Simulation summary

- Ag2RuF8 (C2/m): r2SCAN meta-GGA average self-force constant of Ag 112 N/m, average self-force constant of Ru 809 N/m, average self-force constant of F 126 N/m
- Tl6SeI4 (thallium selenide iodide) (P4/mnc): r²SCAN+rVV10 average self-force constant of Tl 27 N/m, average self-force constant of Se 61 N/m, average self-force constant of I 31 N/m
- EuH2 (Pnma): r2SCAN meta-GGA average self-force constant of Eu 103 N/m, average self-force constant of H 42 N/m
- SnF4 (stannic fluoride) (I4_1/a): r2SCAN meta-GGA average self-force constant of Sn 428 N/m, average self-force constant of F 154 N/m
- CoSc2IrO8 (Cmmm): r²SCAN+U average self-force constant of Co 221 N/m, average self-force constant of Sc 197 N/m, average self-force constant of Ir 804 N/m, average self-force constant of O 200 N/m
- HfS2 (hafnium(IV) sulfide) (R-3m): r²SCAN+rVV10 average self-force constant of Hf 189 N/m, average self-force constant of S 140 N/m
- Ba2ScRuO6 (Fm-3m): r2SCAN meta-GGA average self-force constant of Ba 113 N/m, average self-force constant of Sc 212 N/m, average self-force constant of Ru 538 N/m, average self-force constant of O 167 N/m
- NiPd3S4 (P4_2/m): r2SCAN meta-GGA average self-force constant of Ni 204 N/m, average self-force constant of Pd 181 N/m, average self-force constant of S 205 N/m
- Ba2ScSbO6 (Fm-3m): r2SCAN meta-GGA average self-force constant of Ba 117 N/m, average self-force constant of Sc 230 N/m, average self-force constant of Sb 565 N/m, average self-force constant of O 175 N/m
- Tb2S3 (diterbium trisulfide) (Pnma): r2SCAN meta-GGA average self-force constant of Tb 133 N/m, average self-force constant of S 114 N/m
- ZrTi2O6 (Cm): r2SCAN meta-GGA average self-force constant of Zr 258 N/m, average self-force constant of Ti 390 N/m, average self-force constant of O 222 N/m
- LaErO3 (Pnma): r2SCAN meta-GGA average self-force constant of La 182 N/m, average self-force constant of Er 263 N/m, average self-force constant of O 143 N/m
- Cu2CdGeTe2Se2 (Fmm2): r²SCAN+rVV10 average self-force constant of Cu 67 N/m, average self-force constant of Cd 78 N/m, average self-force constant of Ge 168 N/m, average self-force constant of Te 134 N/m, average self-force constant of Se 121 N/m
- (CH6N3)(BF4) (R3m): r²SCAN+rVV10 average self-force constant of C 1002 N/m, average self-force constant of H 276 N/m, average self-force constant of B 596 N/m, average self-force constant of N 905 N/m, average self-force constant of F 220 N/m
- ZnNi2IrO6 (R3): r²SCAN+U average self-force constant of Zn 137 N/m, average self-force constant of Ni 219 N/m, average self-force constant of Ir 691 N/m, average self-force constant of O 214 N/m
- simmonsite Na2LiAlF6: r2SCAN meta-GGA average self-force constant of Na 53 N/m, average self-force constant of Li 52 N/m, average self-force constant of Al 416 N/m, average self-force constant of F 133 N/m
- Co3Ni4 (I4/mmm): r2SCAN meta-GGA average self-force constant of Co 147 N/m, average self-force constant of Ni 165 N/m
- BiInS (C2/m): r²SCAN+rVV10 average self-force constant of Bi 103 N/m, average self-force constant of In 120 N/m, average self-force constant of S 97 N/m
- cubic aluminium arsenide: r2SCAN meta-GGA average self-force constant of Al 161 N/m, average self-force constant of As 177 N/m
- AgZnAsO4 (I-4): r2SCAN meta-GGA average self-force constant of Ag 47 N/m, average self-force constant of Zn 186 N/m, average self-force constant of As 764 N/m, average self-force constant of O 258 N/m
- Ba3AlS4Cl (Pnma): r²SCAN+rVV10 average self-force constant of Ba 68 N/m, average self-force constant of Al 241 N/m, average self-force constant of S 112 N/m, average self-force constant of Cl 37 N/m
- ordered HfSe1.5S0.5 (P-3m1): r²SCAN+rVV10 average self-force constant of Hf 167 N/m, average self-force constant of Se 127 N/m, average self-force constant of S 130 N/m
- Cu2B2Se3S (C2): r2SCAN meta-GGA average self-force constant of Cu 82 N/m, average self-force constant of B 189 N/m, average self-force constant of Se 204 N/m, average self-force constant of S 221 N/m
- YCoSi2 (Cmcm): r2SCAN meta-GGA average self-force constant of Y 122 N/m, average self-force constant of Co 191 N/m, average self-force constant of Si 148 N/m